In the lab, Eu2GeSe4 (P21/m) shows a density of 5.77 g/cm³ (β, monoclinic, powder, 673 K, calculated from X-ray cell). r2SCAN+rVV10 gives Eu2GeSe4 (P21/m) an E_hull of 34 meV atom⁻¹, a cohesive energy of 4.26 eV/atom and a crystallographic density Dx of 6.10 g cm⁻³.
r2SCAN+rVV10 gives C6H4N4O2Zn (P212121) a formation energy from the elements of -0.20 eV/atom.
r2SCAN+rVV10 gives ZnWSe4 (C2/c) an average DOS within approximately ±0.4 eV of the Fermi level of 0.231 states/eV per atom, a Hill-averaged shear modulus GH of 10.14 GPa, a modulus of elasticity (Hill average) of 27.45 GPa and a VRH Poisson's ratio of 0.354.
r2SCAN predicts that MgLa2YN (P4/mmm) has a cell volume per atom of 25.3 Å3/atom.
r2SCAN gives Ac(CN2)F (Cmcm) a main component Vzz of the EFG tensor at Ac of 22.6 ×10²¹ V/m², a ηQ(Ac) of 0.44, a main component Vzz of the EFG tensor at C of -4.16 ×10²¹ V/m², a ηQ(C) of 0.02, a main component Vzz of the EFG tensor at N of 1.14 ×10²¹ V/m² and a ηQ(N) of 0.78.
r2SCAN gives Rh5IrB4 (C2/m) a CIELAB lightness L* of 77, an a* coordinate in CIELAB color space of 2, a b* of 7 and a chroma in the CIE L*a*b* colour space of 7.
Meep, on r2SCAN+rVV10 predicts that Ag3Bi4O12 (Im-3) has a wire-grid polarizer extinction ratio at 365 nm of 7.6 dB and a transmission of the wire grid at 365 nm of 65 %.
r2SCAN predicts that sodium hexanitritorhodate(III) (Na3Rh(NO2)6) (R-3m) has a maximum phonon frequency of 1539 cm⁻¹, a zone-center wavenumber νLO of the highest longitudinal mode of 1539 cm⁻¹, an arithmetic mean of the phonon frequencies of 511 cm⁻¹, a Debye characteristic temperature from the first moment of the phonon spectrum of 981 K, a widest gap in the phonon density of states of 470 cm⁻¹ and a ZPE of 95.1 meV atom⁻¹.
r2SCAN shifted to the HSE06 gap predicts that Na2YbMoO4(PO4) (Ibca) has an E_onset (direct absorption, α = 1/μm) of 5.00 eV, a computed absorption onset energy minus bandgap of 0.02 eV, an E_onset (direct absorption, α = 10/μm) of 8.73 eV, an α_dir(589 nm) of 0.00 per μm and an ideal PCE at 0.5 μm absorber thickness (direct transitions only) of 0.0 %.
r2SCAN predicts that CoRh3Fe2Ga2 (Fmmm) has an average DOS within approximately ±0.4 eV of the Fermi level of 0.443 states/eV per atom, an electron spin polarization in an energy window around EF of -12.99 %, a maximum zone-centre vibrational frequency of the computational cell of 287.5 cm⁻¹, a highest spin magnetic moment among all atomic sites of 3.337 μB and a mixing energy relative to Co2FeGa and Rh2FeGa in the P4/mmm structure of 13.90 meV atom⁻¹.
r2SCAN+rVV10 gives Cs2HfBi2 (Ibam) a formation energy from the elements of -0.46 eV/atom.
r2SCAN+U gives Ba2Fe(BO3)2 (P-1) a largest local spin moment inside an integration sphere of 3.45 μB.
r2SCAN+U predicts that LuPu2O4 (Fd-3m) has a Bader partial charge averaged over Lu sites of 2.11 e, a Bader partial charge averaged over Pu sites of 1.78 e and a Bader partial charge averaged over O sites of -1.42 e.
r2SCAN gives CaGe(SO4)3 (R3c) (300 K) a cutoff frequency for 50% of the phonon heat transport of 48 cm⁻¹.
r2SCAN gives Mg6MnSe8 (Fm-3m) an average on-site force constant of Mg of 65 N/m, an average on-site force constant of Mn of 156 N/m and an average on-site force constant of Se of 96 N/m.
r2SCAN predicts that La5Sn (Cmmm) has a rigidity modulus of 18.5 GPa, a Young's modulus of 46.9 GPa, a Poisson ratio of 0.27, a crystallographic density Dx of 6.60 g cm⁻³, an incompressibility K of 33.4 GPa and a universal elastic anisotropy (AU) of 0.67.
r2SCAN predicts that Ru2CuPtO8 (Immm) has a wavenumber of the lowest-lying optical phonon at the Brillouin zone centre (negative if imaginary) of 62.51 cm⁻¹.
r2SCAN predicts that IrPd3Al4 (P4/mmm) has a K0 of 188 GPa.
rev-vdW-DF2 gives Pt7Cu (Fm-3m) a wavenumber of the lowest-lying optical phonon at the Brillouin zone centre (negative if imaginary) of 86.11 cm⁻¹.
r2SCAN gives Lu4C7 (P21/c) a formation energy from the elements of -0.45 eV/atom.
r2SCAN+rVV10 with HSE06 band edges gives the Ba vacancy in BaAg2SnSeS3 (P1) (in the growth regime where the defect forms most readily) a defect formation energy at mid-gap of -0.02 eV.
HSE06+D3(BJ) gives SnPt3S8 (P-3m1) a computed minimum direct band gap of 1.783 eV.
r2SCAN+rVV10 gives the (001) face of Y3AlSe2 (Immm) (12.7 Å thin film) an average DOS within approximately ±0.2 eV of the Fermi level of 0.181 states/eV per atom.
r2SCAN predicts that La8IrPt2C (P2/m) has a PDOS(EF) of lanthanum 5d orbitals per eV per atom of La of 1.04, a PDOS(EF) of lanthanum 4f orbitals per eV per atom of La of 0.096, a PDOS(EF) of iridium 5d orbitals per eV per atom of Ir of 0.19, a PDOS(EF) of platinum 5d orbitals per eV per atom of Pt of 0.10 and a PDOS(EF) of carbon 2p orbitals per eV per atom of C of 0.18.